Formula & Space group & Method & Result \\
\hline
monoclinic C₆H₁₈Cl₂N₂Pd & C2/m, No. 12 & rVV10 & volume of the conventional unit cell 542.4 Å³; number of formula units Z 2 \\
monoclinic VCrCo₂Si₂ & P2₁/m, No. 11 & r2SCAN & volume of the conventional unit cell (12 atoms) 143.8 Å³ \\
FeGa2Al6 & P-62m & r2SCAN & volume of the conventional unit cell (Z = 1) 138.3 Å³ \\
monoclinic CeMoBO₆ & P2₁/c, No. 14 & r²SCAN+U & volume of the conventional unit cell (36 atoms) 457.6 Å³ \\
monoclinic Zr₂HfSnTe₈ & P2/m, No. 10 & PBE & volume of the conventional unit cell (Z = 1) 402.4 Å³ \\
K3TaSnAs4 & P21 & r2SCAN & volume of the conventional unit cell 600.1 Å³; number of atoms in the cell 18 \\
Cu16GaAl15Se24S8 & P1 & B3LYP & volume of the conventional unit cell 1409 Å³; number of formula units Z 1; volume per atom 22.02 Å³ \\
orthorhombic Rb₄Ta₂S₁₁ & Pca2₁, No. 29 & r²SCAN+rVV10 & volume of the conventional unit cell (68 atoms) 1854 Å³ \\